Computed values

| formula | symmetry | theory | result |
|---|---|---|---|
| Ir1 Mo5 Nb1 Pt1 | Pmm2 | PET-MAD-S 1.6 (machine-learned potential) | lowest optical phonon at the zone centre (negative if imaginary) 62.47 cm⁻¹ |
| Bi1 Cr2 O8 Y1 | F222 | r2SCAN+U | field gradient Vzz (Y) 1.18 ×10²¹ V/m²; field gradient's asymmetry (Y) 0.15; field gradient Vzz (Bi) -1.19 ×10²¹ V/m²; field gradient's asymmetry (Bi) 0.70; quadrupole coupling size (Bi) 12.2 MHz; highest NQR line (Bi) 1.95 MHz |